Computed values

Within GGA-PBEsol, Ga5N2PAs2 (R3m) (-2.4% biaxial strain in the (0001) plane, other dimensions held) is found to have a density of states within about 0.2 eV of the Fermi level of 0.051 states/eV per atom, an energy relative to the unstrained cell of 14.21 meV/atom and a mean in-plane stress, positive in tension of -5.732 GPa.

Ba2CdSeO6 (Fm-3m) was studied in r²SCAN, where its mean electron effective mass equals 0.21 m_e.

Within mBEEF, alpha-quartz GeO2 (+1.6% uniaxial strain along [1-100], other dimensions held) is found to have an energy relative to the unstrained cell of 1.134 meV/atom and a uniaxial stress, positive in tension of 0.086 GPa.

La3SbN (Cmmm) was studied in r²SCAN+rVV10, where its mean Bader charge (La) equals 1.18 e, its mean Bader charge (Sb) equals -1.75 e and its mean Bader charge (N) equals -1.80 e.

Au8Ag3 (C2/m) was studied in EAM (force field), where its volume equals 16.8 Å³/atom.

Within r²SCAN+U, NiV3O8 (C2) is found to have a gap slope with pressure of 452 meV/GPa, a theoretical gap slope with log volume of -0.70 eV, a theoretical least direct gap slope with log volume of -0.42 eV, a log moment slope with log volume of -0.08 and a hydrostatic bulk modulus of 1.6 GPa.

HfTiCu (I4mm) (-1.5% uniaxial strain along [100]) was studied in r²SCAN, where its lowest optical phonon at the zone centre (negative if imaginary) equals 138.9 cm⁻¹.

CaPd (Pnma) was studied in r²SCAN, where its mean Bader charge (Ca) equals 1.34 e and its mean Bader charge (Pd) equals -1.34 e.